DFT results

| formula | space group | theory | magnetic moment [μB/formula unit] |
|---|---|---|---|
| MnGaN$_2$ | I$\bar{4}$2d | r2SCAN | 0.00 |
| Sr$_{10}$Bi$_3$Sb$_3$ | P$\bar{6}$2m | r²SCAN+rVV10 | 1.94 |